crystal & space group & system & measured & theory & remark & result \\
\hline
hexagonal TaSi₂(0001)/hexagonal MoS₂(0001) junction & - & - & - & r2SCAN+rVV10 & this method failed a lab check: work of separation & ideal work of separation (W_sep) 0.803 J m-2 \\
monoclinic Sr₂Ca₃Ag₂ & C2/m, No. 12 & - & - & r2SCAN meta-GGA & - & luminous transmittance of a 10 nm thick film 58 %; spectral width of the hyperbolic regime 0.00 eV; mean imaginary part of the interband dielectric function from 800 to 2500 nm 29 \\
tetragonal Ca₂Ru₅Ga₉ & I4/mmm, No. 139 & - & - & r2SCAN meta-GGA & - & interband part of Im ε(ω) at a photon energy of 0.5 eV 29; interband part of Im ε(ω) at a photon energy of 0.75 eV 26; interband part of Im ε(ω) at a photon energy of 1 eV 25; interband part of Im ε(ω) at a photon energy of 1.25 eV 21; interband part of Im ε(ω) at a photon energy of 1.5 eV 20; interband part of Im ε(ω) at a photon energy of 2 eV 22 \\
monoclinic lithium beryllium silicate & Pc, No. 7 & - & - & r2SCAN meta-GGA & - & vib. free energy (50 K) 98 meV/atom; vib. free energy (100 K) 98 meV/atom; vib. free energy (200 K) 94 meV/atom; vib. free energy (298 K) 86 meV/atom; vib. free energy (600 K) 30 meV/atom; vib. free energy (1000 K) -95 meV/atom \\
rhombohedral YbHfP₂ & R3̄m, No. 166 & - & - & r2SCAN meta-GGA & - & resistivity–mean free path product along the worst axis 35.8 ×10⁻¹⁶ Ω m² \\
trigonal RbTlRuBr₆ & P312, No. 149 & - & - & r2SCAN+rVV10 shifted to the HSE06 gap & - & E_onset (direct absorption, α = 10/μm) 1.38 eV \\
tetragonal yttrium tantalate & P4̄m2, No. 115 & at a pressure of 7.5 GPa & YTaO4 (phase not stated) at ambient pressure: optical gap 5.0 eV (luminescence excitation spectrum) & HSE06@PBE & - & calculated energy gap 4.34 eV \\
tetragonal AlInAs₂(112) [zincblende (110)] on a tetragonal AlInP₂(112) [zincblende (110)] substrate, lattice match 2 & - & - & - & r2SCAN+rVV10 with dielectric-dependent hybrid r2SCAN band edges & not checked against measurements & valence band lineup (AlInAs₂ measured from AlInP₂) 0.55 eV; conduction band lineup (AlInAs₂ measured from AlInP₂) -0.24 eV \\